Simulation summary

| Crystal | Space group | Method | Result |
|---|---|---|---|
| rhombohedral Bi1 Te3 Y1 | No. 160 | r2SCAN and r2SCAN+rVV10 | refractive indices for light polarised (across c) 3.799; refractive indices for light polarised (along c) 3.280 |
| orthorhombic Al1 P1 S4 | No. 16 | r2SCAN | refractive indices for light polarised (along a) 1.967; refractive indices for light polarised (along b) 1.992; refractive indices for light polarised (along c) 1.897 |
| SiSe2 | I-42d | r2SCAN and r2SCAN+rVV10 | refractive indices for light polarised (across c) 2.438; refractive indices for light polarised (along c) 2.459 |